Simulation summary

DFT (PBEsol) run on Pt₄TeS₃ [I4̄2m, No. 121] (remark: doubtful: the cell and its end members may not have kept one structure) finished: mixing enthalpy with respect to P42/mmc PtS and P42/mmc PtTe = 85.13 meV atom⁻¹